Computed values

DFT (r2SCAN) gives Pd2Pt4Cu3 (space group P3m1, no. 156) an orbital-resolved DOS at EF for Pd 4d (eV⁻¹ per Pd atom) of 1.15, an orbital-resolved DOS at EF for Pt 5d (eV⁻¹ per Pt atom) of 0.86 and an orbital-resolved DOS at EF for Cu 3d (eV⁻¹ per Cu atom) of 0.32.
DFT (r2SCAN) predicts that MgCu2Ge (space group Cmcm) has an orbital-resolved DOS at EF for Cu 3d (eV⁻¹ per Cu atom) of 0.11, an orbital-resolved DOS at EF for Ge 4s (eV⁻¹ per Ge atom) of 0.056 and an orbital-resolved DOS at EF for Ge 4p (eV⁻¹ per Ge atom) of 0.47.
DFT (r2SCAN) gives Sr2Pt5Si4 (space group Fmmm, no. 69) an orbital-resolved DOS at EF for Sr 4d (eV⁻¹ per Sr atom) of 0.40, an orbital-resolved DOS at EF for Pt 5d (eV⁻¹ per Pt atom) of 0.32 and an orbital-resolved DOS at EF for Si 3p (eV⁻¹ per Si atom) of 0.44.
DFT (r2SCAN) predicts that NiTi2S4 (space group Cm, no. 8) has an orbital-resolved DOS at EF for Ni 3d (eV⁻¹ per Ni atom) of 0.11, an orbital-resolved DOS at EF for Ti 3d (eV⁻¹ per Ti atom) of 0.15 and an orbital-resolved DOS at EF for S 3p (eV⁻¹ per S atom) of 0.023.
DFT (r2SCAN) gives Tb9Sb5O5 (space group P4/n) an orbital-resolved DOS at EF for Tb 5d (eV⁻¹ per Tb atom) of 0.41, an orbital-resolved DOS at EF for Sb 5s (eV⁻¹ per Sb atom) of 0.004, an orbital-resolved DOS at EF for Sb 5p (eV⁻¹ per Sb atom) of 0.067 and an orbital-resolved DOS at EF for O 2p (eV⁻¹ per O atom) of 0.025.
DFT (r2SCAN) gives MnZn5 (space group Cmmm, no. 65) an orbital-resolved DOS at EF for Mn 3d (eV⁻¹ per Mn atom) of 0.66 and an orbital-resolved DOS at EF for Zn 3d (eV⁻¹ per Zn atom) of 0.008.
r²SCAN+rVV10 gives AuIr2Te4 (space group Fd-3m, no. 227) an orbital-resolved DOS at EF for Au 5d (eV⁻¹ per Au atom) of 0.20, an orbital-resolved DOS at EF for Ir 5d (eV⁻¹ per Ir atom) of 0.42, an orbital-resolved DOS at EF for Te 5s (eV⁻¹ per Te atom) of 0.004 and an orbital-resolved DOS at EF for Te 5p (eV⁻¹ per Te atom) of 0.54.
DFT (r2SCAN) gives PrCoIn5 (space group P4/mmm, no. 123) an orbital-resolved DOS at EF for Pr 5d (eV⁻¹ per Pr atom) of 0.39, an orbital-resolved DOS at EF for Co 3d (eV⁻¹ per Co atom) of 0.75, an orbital-resolved DOS at EF for In 5s (eV⁻¹ per In atom) of 0.036 and an orbital-resolved DOS at EF for In 5p (eV⁻¹ per In atom) of 0.18.
DFT (r2SCAN) predicts that Y2Ru3Ga4 (space group Fmmm, no. 69) has an orbital-resolved DOS at EF for Y 4d (eV⁻¹ per Y atom) of 0.43, an orbital-resolved DOS at EF for Ru 4d (eV⁻¹ per Ru atom) of 0.82, an orbital-resolved DOS at EF for Ga 4s (eV⁻¹ per Ga atom) of 0.047 and an orbital-resolved DOS at EF for Ga 4p (eV⁻¹ per Ga atom) of 0.31.
DFT (r2SCAN) gives CaFe2Si3 (space group Cmcm) an orbital-resolved DOS at EF for Ca 3d (eV⁻¹ per Ca atom) of 0.13, an orbital-resolved DOS at EF for Fe 3d (eV⁻¹ per Fe atom) of 0.42 and an orbital-resolved DOS at EF for Si 3p (eV⁻¹ per Si atom) of 0.095.
DFT (r2SCAN) predicts that Ca2AuAl (space group Amm2, no. 38) has an orbital-resolved DOS at EF for Ca 3d (eV⁻¹ per Ca atom) of 0.60, an orbital-resolved DOS at EF for Au 5d (eV⁻¹ per Au atom) of 0.080 and an orbital-resolved DOS at EF for Al 3p (eV⁻¹ per Al atom) of 0.92.
DFT (r2SCAN) gives Pt6Ga2B (space group Fm-3m, no. 225) an orbital-resolved DOS at EF for Pt 5d (eV⁻¹ per Pt atom) of 0.47, an orbital-resolved DOS at EF for Ga 4s (eV⁻¹ per Ga atom) of 0.039, an orbital-resolved DOS at EF for Ga 4p (eV⁻¹ per Ga atom) of 0.42 and an orbital-resolved DOS at EF for B 2p (eV⁻¹ per B atom) of 0.22.
DFT (r2SCAN) gives Sc3NiZn2 (space group P4/mmm) an orbital-resolved DOS at EF for Sc 3d (eV⁻¹ per Sc atom) of 0.85, an orbital-resolved DOS at EF for Ni 3d (eV⁻¹ per Ni atom) of 0.42 and an orbital-resolved DOS at EF for Zn 3d (eV⁻¹ per Zn atom) of 0.018.
DFT (r2SCAN) gives LaAuSi2 (space group Cmcm, no. 63) an orbital-resolved DOS at EF for La 5d (eV⁻¹ per La atom) of 0.39, an orbital-resolved DOS at EF for La 4f (eV⁻¹ per La atom) of 0.12, an orbital-resolved DOS at EF for Au 5d (eV⁻¹ per Au atom) of 0.074 and an orbital-resolved DOS at EF for Si 3p (eV⁻¹ per Si atom) of 0.21.
DFT (r2SCAN) gives CrRh2Pt8 (space group C2/m, no. 12) an orbital-resolved DOS at EF for Cr 3d (eV⁻¹ per Cr atom) of 1.23, an orbital-resolved DOS at EF for Rh 4d (eV⁻¹ per Rh atom) of 1.55 and an orbital-resolved DOS at EF for Pt 5d (eV⁻¹ per Pt atom) of 1.00.
DFT (r2SCAN) gives τ-manganese aluminum an orbital-resolved DOS at EF for Mn 3d (eV⁻¹ per Mn atom) of 0.45 and an orbital-resolved DOS at EF for Al 3p (eV⁻¹ per Al atom) of 0.21.
r²SCAN+rVV10 gives Rb2Sc2Sb2S (space group I4/mmm, no. 139) an orbital-resolved DOS at EF for Sc 3d (eV⁻¹ per Sc atom) of 0.12, an orbital-resolved DOS at EF for Sb 5s (eV⁻¹ per Sb atom) of 0.006, an orbital-resolved DOS at EF for Sb 5p (eV⁻¹ per Sb atom) of 0.49 and an orbital-resolved DOS at EF for S 3p (eV⁻¹ per S atom) of 0.064.
DFT (r2SCAN) gives YScIr (space group Pnma) an orbital-resolved DOS at EF for Y 4d (eV⁻¹ per Y atom) of 0.81, an orbital-resolved DOS at EF for Sc 3d (eV⁻¹ per Sc atom) of 0.85 and an orbital-resolved DOS at EF for Ir 5d (eV⁻¹ per Ir atom) of 0.15.
DFT (r2SCAN) gives Hf9W4Se (space group P63/mmc, no. 194) an orbital-resolved DOS at EF for Hf 5d (eV⁻¹ per Hf atom) of 0.74, an orbital-resolved DOS at EF for W 5d (eV⁻¹ per W atom) of 0.53 and an orbital-resolved DOS at EF for Se 4p (eV⁻¹ per Se atom) of 0.050.
DFT (r2SCAN) gives Mg14CuSb (space group P-6m2, no. 187) an orbital-resolved DOS at EF for Cu 3d (eV⁻¹ per Cu atom) of 0.074, an orbital-resolved DOS at EF for Sb 5s (eV⁻¹ per Sb atom) of 0.018 and an orbital-resolved DOS at EF for Sb 5p (eV⁻¹ per Sb atom) of 0.49.
DFT (r2SCAN) predicts that Hf4IrAg (space group P4/mmm, no. 123) has an orbital-resolved DOS at EF for Hf 5d (eV⁻¹ per Hf atom) of 0.43, an orbital-resolved DOS at EF for Ir 5d (eV⁻¹ per Ir atom) of 0.63 and an orbital-resolved DOS at EF for Ag 4d (eV⁻¹ per Ag atom) of 0.050.
DFT (r2SCAN) predicts that CaTa2Al4 (space group I4/mmm, no. 139) has an orbital-resolved DOS at EF for Ca 3d (eV⁻¹ per Ca atom) of 0.41, an orbital-resolved DOS at EF for Ta 5d (eV⁻¹ per Ta atom) of 1.08 and an orbital-resolved DOS at EF for Al 3p (eV⁻¹ per Al atom) of 0.23.
DFT (r2SCAN) predicts that Rh2InGa (space group P4/mmm) has an orbital-resolved DOS at EF for Rh 4d (eV⁻¹ per Rh atom) of 0.40, an orbital-resolved DOS at EF for In 5s (eV⁻¹ per In atom) of 0.019, an orbital-resolved DOS at EF for In 5p (eV⁻¹ per In atom) of 0.17, an orbital-resolved DOS at EF for Ga 4s (eV⁻¹ per Ga atom) of 0.026 and an orbital-resolved DOS at EF for Ga 4p (eV⁻¹ per Ga atom) of 0.12.
DFT (r2SCAN) gives Ti2VIr3 (space group Pmmm) an orbital-resolved DOS at EF for Ti 3d (eV⁻¹ per Ti atom) of 1.18, an orbital-resolved DOS at EF for V 3d (eV⁻¹ per V atom) of 0.98 and an orbital-resolved DOS at EF for Ir 5d (eV⁻¹ per Ir atom) of 0.35.
DFT (r2SCAN) predicts that SrY3Mg4 (space group P4/mmm, no. 123) has an orbital-resolved DOS at EF for Sr 4d (eV⁻¹ per Sr atom) of 0.91 and an orbital-resolved DOS at EF for Y 4d (eV⁻¹ per Y atom) of 1.30.
DFT (r2SCAN) gives U2Ir3Si5 (space group Ibam) an orbital-resolved DOS at EF for U 6d (eV⁻¹ per U atom) of 0.34, an orbital-resolved DOS at EF for U 5f (eV⁻¹ per U atom) of 1.45, an orbital-resolved DOS at EF for Ir 5d (eV⁻¹ per Ir atom) of 0.22 and an orbital-resolved DOS at EF for Si 3p (eV⁻¹ per Si atom) of 0.13.
DFT (r2SCAN) gives Sr2CaSn5 (space group Cmcm, no. 63) an orbital-resolved DOS at EF for Sr 4d (eV⁻¹ per Sr atom) of 0.36, an orbital-resolved DOS at EF for Ca 3d (eV⁻¹ per Ca atom) of 0.29, an orbital-resolved DOS at EF for Sn 5s (eV⁻¹ per Sn atom) of 0.028 and an orbital-resolved DOS at EF for Sn 5p (eV⁻¹ per Sn atom) of 0.34.
r²SCAN+rVV10 predicts that Ba2ZnSb (space group Amm2, no. 38) has an orbital-resolved DOS at EF for Ba 5d (eV⁻¹ per Ba atom) of 0.66, an orbital-resolved DOS at EF for Zn 3d (eV⁻¹ per Zn atom) of 0.005, an orbital-resolved DOS at EF for Sb 5s (eV⁻¹ per Sb atom) of 0.009 and an orbital-resolved DOS at EF for Sb 5p (eV⁻¹ per Sb atom) of 0.067.
DFT (r2SCAN) gives Mg2Cu3Ga4 (space group Fmmm, no. 69) an orbital-resolved DOS at EF for Cu 3d (eV⁻¹ per Cu atom) of 0.11, an orbital-resolved DOS at EF for Ga 4s (eV⁻¹ per Ga atom) of 0.14 and an orbital-resolved DOS at EF for Ga 4p (eV⁻¹ per Ga atom) of 0.33.
r²SCAN+rVV10 predicts that Y4AsTe3 (space group Cmmm, no. 65) has an orbital-resolved DOS at EF for Y 4d (eV⁻¹ per Y atom) of 0.71, an orbital-resolved DOS at EF for As 4s (eV⁻¹ per As atom) of 0.005, an orbital-resolved DOS at EF for As 4p (eV⁻¹ per As atom) of 0.046, an orbital-resolved DOS at EF for Te 5s (eV⁻¹ per Te atom) of 0.005 and an orbital-resolved DOS at EF for Te 5p (eV⁻¹ per Te atom) of 0.074.
DFT (r2SCAN) predicts that La2TaRh3Ge4 (space group P-4m2, no. 115) has an orbital-resolved DOS at EF for La 5d (eV⁻¹ per La atom) of 0.61, an orbital-resolved DOS at EF for La 4f (eV⁻¹ per La atom) of 0.10, an orbital-resolved DOS at EF for Ta 5d (eV⁻¹ per Ta atom) of 1.04, an orbital-resolved DOS at EF for Rh 4d (eV⁻¹ per Rh atom) of 0.66, an orbital-resolved DOS at EF for Ge 4s (eV⁻¹ per Ge atom) of 0.038 and an orbital-resolved DOS at EF for Ge 4p (eV⁻¹ per Ge atom) of 0.39.
DFT (r2SCAN) gives Ca2Pd2Ag3 (space group C2/m, no. 12) an orbital-resolved DOS at EF for Ca 3d (eV⁻¹ per Ca atom) of 0.29, an orbital-resolved DOS at EF for Pd 4d (eV⁻¹ per Pd atom) of 0.15 and an orbital-resolved DOS at EF for Ag 4d (eV⁻¹ per Ag atom) of 0.034.